Calculated properties

| crystal | symmetry | theory | result |
|---|---|---|---|
| Np₆PuO₁₂ | P-1 | r2SCAN+U | unit cell volume 294.3 Å³; number of atoms in the cell 19 |
| SrPbO₃ | I4/mcm | GGA-PBEsol | unit cell volume (Z = 4) 294.2 Å³ |
| Ta₂V₃Cr | R-3m | MS-PBEl | unit cell volume (hexagonal axes, Z = 3) 262.3 Å³ |
| NaAsSe2 | Pbca | optB88-vdW | volume of the unit cell (64 atoms) 1685 Å³; volume per atom 26.33 Å³ |
| BaCr(AsO₄)₂ | C2/m | r2SCAN+U | unit cell volume (Z = 2) 339.1 Å³; volume per atom 14.13 Å³ |
| Be₂B₂O₅ | C2/c | r²SCAN | unit cell volume 339.8 Å³; number of atoms in the cell 36; volume per atom 9.440 Å³ |
| TlYBr₄ | C2/m | r2SCAN+rVV10 | unit-cell volume (12 atoms) 416.8 Å³; volume per atom 34.73 Å³ |
| Ba₅BiAt₅ | C2/m | r2SCAN+rVV10 | cell volume V 1062 Å³; number of atoms in the cell 22; volume per atom 48.28 Å³ |
| Tl₄Nb₂S₁₁ | P-1 | HSEsol | unit cell volume 869.0 Å³; number of atoms in the cell 34 |
| CaO2 | Immm | PET-OMat-S (machine-learned potential) | volume of the unit cell (6 atoms) 78.74 Å³ |
| Cs₂RbAs₂ | C2/c | r2SCAN+rVV10 | volume of the unit cell 795.2 Å³; number of atoms in the cell 20 |
| C₁₁H₉N₅O | P2₁ | r2SCAN+rVV10 | cell volume 487.8 Å³; number of formula units Z 2 |
| Fe4Co3Pt | I4/mmm | N12 | volume of the unit cell 186.3 Å³; number of atoms in the cell 16; volume per atom 11.64 Å³ |
| K3NaTeSeO6 | P3 | SevenNet-l3i5 (machine-learned potential) | unit cell volume (Z = 1) 225.8 Å³ |
| Cu(NH₂)₂ | C2/m | r2SCAN+rVV10 | unit cell volume 110.5 Å³; number of formula units Z 2 |
| SrHg₂Al₂ | I4/mmm | MACE-MPA-0 (machine-learned potential) | cell volume (10 atoms) 241.5 Å³ |
| YZr₄O₁₀ | I4/m | r²SCAN | unit cell volume 341.6 Å³; number of formula units Z 2 |
| YAl₃Te₄ | I422 | r²SCAN | unit cell volume (16 atoms) 442.9 Å³ |
| V₂RuNiSn₂ | I-42d | GGA-PBEsol | cell volume V 408.0 Å³; number of formula units Z 4 |
| Pd₂SnPbF₁₂ | R-3m | r²SCAN | unit cell volume (hexagonal axes) 631.3 Å³; number of formula units Z 3 |
| RbCuPtSe₅ | P2₁/m | r2SCAN+rVV10 | volume of the conventional unit cell (16 atoms) 400.2 Å³ |
| Ra₂EuB₆O₁₂ | R-3 | r²SCAN | cell volume V (hexagonal axes) 860.6 Å³; number of formula units Z 3; volume per atom 13.66 Å³ |
| Zn₃Cd₂S₂Te₃ | Cm | r²SCAN | volume of the unit cell 541.1 Å³; number of formula units Z 2 |
| Sr₂Pd₄SnSi₃ | P-4m2 | r²SCAN | cell volume V 196.0 Å³; number of formula units Z 1 |
| TlCdF₂Cl | P4mm | rVV10 | cell volume V (5 atoms) 108.2 Å³ |
| In₅Au₂Sb₇ | R3m | GGA-PBE | unit cell volume (hexagonal axes) 1460 Å³; number of formula units Z 3; volume per atom 34.77 Å³ |
| Hf₂TiSe₄S₂ | C2/m | r2SCAN+D3(BJ) | unit cell volume (18 atoms) 419.1 Å³ |
| CrNb2CN2 | Imm2 | SevenNet-0 (machine-learned potential) | cell volume V 126.6 Å³; number of atoms in the cell 12 |
| Be₃Zn₂S₅ | R3m | MACE-MPA-0+D3(BJ) (machine-learned potential) | cell volume V (hexagonal axes) 483.0 Å³; number of atoms in the cell 30 |
| Ca₂CdCuO₄ | Cmmm | SevenNet-l3i5 (machine-learned potential) | unit cell volume (16 atoms) 214.3 Å³ |
| Mg₃CoF₈ | C2/m | GGA-PBEsol | cell volume V 266.3 Å³; number of atoms in the cell 24 |
| In₂S₃ | Imm2 | r²SCAN | volume of the conventional unit cell (Z = 2) 267.7 Å³; volume per atom 26.77 Å³ |